{"formula": "Na4Mg(SCN)6", "sg": "P-31c", "xc": "r²SCAN shifted to the HSE06 gap", "refractive index extrapolated to infinite wavelength": 1.79, "high-frequency dielectric constant": 3.22, "refractive index at a wavelength of 589 nm": 1.84, "optical birefringence (λ → ∞)": 0.271, "refractive-index anisotropy at 589 nm": 0.301, "Abbe value": 24}
{"formula": "Cs3US4", "sg": "Cmmm, No. 65", "xc": "r²SCAN+rVV10 shifted to the HSE06 gap", "refractive index extrapolated to infinite wavelength": 2.08, "high-frequency dielectric constant": 4.34, "refractive index at a wavelength of 589 nm": 2.21, "optical birefringence (λ → ∞)": 0.184, "refractive-index anisotropy at 589 nm": 0.245, "direct optical absorption onset E_onset at 1 μm⁻¹ [eV]": 2.61}
{"formula": "Cu2ZnSnSe3S", "sg": "P1, No. 1", "xc": "r²SCAN shifted to the HSE06 gap", "refractive index extrapolated to infinite wavelength": 3.09, "high-frequency dielectric constant": 9.55, "refractive index at a wavelength of 589 nm": 3.78, "optical birefringence (λ → ∞)": 0.053, "refractive-index anisotropy at 589 nm": 0.392, "direct optical absorption onset E_onset at 1 μm⁻¹ [eV]": 0.95}
{"formula": "TlMnF4", "sg": "C2/c, No. 15", "xc": "r²SCAN+U shifted to the HSE06 gap", "refractive index extrapolated to infinite wavelength": 1.76, "high-frequency dielectric constant": 3.11, "refractive index at a wavelength of 589 nm": 1.81, "optical birefringence (λ → ∞)": 0.022, "refractive-index anisotropy at 589 nm": 0.040, "Abbe value": 22}
{"formula": "Cs2ZrBi2", "sg": "Ibam, No. 72", "xc": "r²SCAN+rVV10 shifted to the HSE06 gap", "refractive index extrapolated to infinite wavelength": 2.96, "high-frequency dielectric constant": 8.78, "refractive index at a wavelength of 589 nm": 3.01, "optical birefringence (λ → ∞)": 1.172, "refractive-index anisotropy at 589 nm": 0.983, "direct optical absorption onset E_onset at 1 μm⁻¹ [eV]": 0.76}
{"formula": "Cs3Au2Br11", "sg": "P21/c", "xc": "r²SCAN+rVV10 shifted to the HSE06 gap", "refractive index extrapolated to infinite wavelength": 2.15, "high-frequency dielectric constant": 4.61, "refractive index at a wavelength of 589 nm": 2.43, "optical birefringence (λ → ∞)": 0.125, "refractive-index anisotropy at 589 nm": 0.137, "direct optical absorption onset E_onset at 1 μm⁻¹ [eV]": 2.30}
{"formula": "C15H8Br2N2", "sg": "P-1", "xc": "r²SCAN+rVV10 shifted to the HSE06 gap", "refractive index extrapolated to infinite wavelength": 1.87, "high-frequency dielectric constant": 3.48, "refractive index at a wavelength of 589 nm": 1.93, "optical birefringence (λ → ∞)": 0.290, "refractive-index anisotropy at 589 nm": 0.350, "Abbe value": 16}
{"formula": "KLiCoO3", "sg": "Cmcm, No. 63", "xc": "r²SCAN+U shifted to the HSE06 gap", "refractive index extrapolated to infinite wavelength": 2.19, "high-frequency dielectric constant": 4.78, "refractive index at a wavelength of 589 nm": 2.53, "optical birefringence (λ → ∞)": 0.230, "refractive-index anisotropy at 589 nm": 0.434, "direct optical absorption onset E_onset at 1 μm⁻¹ [eV]": 2.19}
{"formula": "Si2Te2I", "sg": "P-1", "xc": "r²SCAN+rVV10 shifted to the HSE06 gap", "refractive index extrapolated to infinite wavelength": 2.56, "high-frequency dielectric constant": 6.57, "refractive index at a wavelength of 589 nm": 2.86, "optical birefringence (λ → ∞)": 0.261, "refractive-index anisotropy at 589 nm": 0.298, "direct optical absorption onset E_onset at 1 μm⁻¹ [eV]": 2.40}
{"formula": "Ni3(PO4)2", "sg": "P21/c, No. 14", "xc": "r²SCAN+U shifted to the HSE06 gap", "refractive index extrapolated to infinite wavelength": 1.76, "high-frequency dielectric constant": 3.10, "refractive index at a wavelength of 589 nm": 1.78, "optical birefringence (λ → ∞)": 0.018, "refractive-index anisotropy at 589 nm": 0.021, "Abbe value": 47}
{"formula": "Rb2Li3Br5", "sg": "C2/m", "xc": "r²SCAN+rVV10 shifted to the HSE06 gap", "refractive index extrapolated to infinite wavelength": 1.70, "high-frequency dielectric constant": 2.87, "refractive index at a wavelength of 589 nm": 1.72, "optical birefringence (λ → ∞)": 0.004, "refractive-index anisotropy at 589 nm": 0.005, "Abbe value": 39}
{"formula": "Ba11InAs9", "sg": "Iba2", "xc": "r²SCAN+rVV10 shifted to the HSE06 gap", "refractive index extrapolated to infinite wavelength": 3.08, "high-frequency dielectric constant": 9.50, "refractive index at a wavelength of 589 nm": 3.92, "optical birefringence (λ → ∞)": 0.011, "refractive-index anisotropy at 589 nm": 0.435, "direct optical absorption onset E_onset at 1 μm⁻¹ [eV]": 1.62}
{"formula": "Cs4AgAuP2", "sg": "C2/m, No. 12", "xc": "r²SCAN+rVV10 shifted to the HSE06 gap", "refractive index extrapolated to infinite wavelength": 2.60, "high-frequency dielectric constant": 6.77, "refractive index at a wavelength of 589 nm": 3.23, "optical birefringence (λ → ∞)": 0.449, "refractive-index anisotropy at 589 nm": 1.227, "direct optical absorption onset E_onset at 1 μm⁻¹ [eV]": 1.66}
{"formula": "CsSrBrCl2", "sg": "P4/mmm", "xc": "r²SCAN+rVV10 shifted to the HSE06 gap", "refractive index extrapolated to infinite wavelength": 1.63, "high-frequency dielectric constant": 2.66, "refractive index at a wavelength of 589 nm": 1.65, "optical birefringence (λ → ∞)": 0.008, "refractive-index anisotropy at 589 nm": 0.009, "Abbe value": 42}
{"formula": "RhRuTaO6", "sg": "P42nm, No. 102", "xc": "r²SCAN shifted to the HSE06 gap", "refractive index extrapolated to infinite wavelength": 3.05, "high-frequency dielectric constant": 9.32, "refractive index at a wavelength of 589 nm": 3.59, "optical birefringence (λ → ∞)": 0.105, "refractive-index anisotropy at 589 nm": 1.016, "direct optical absorption onset E_onset at 1 μm⁻¹ [eV]": 1.86}
{"formula": "Li3Ra2TaN4", "sg": "C2/c", "xc": "r²SCAN shifted to the HSE06 gap", "refractive index extrapolated to infinite wavelength": 2.33, "high-frequency dielectric constant": 5.41, "refractive index at a wavelength of 589 nm": 2.44, "optical birefringence (λ → ∞)": 0.055, "refractive-index anisotropy at 589 nm": 0.062, "Abbe value": 15}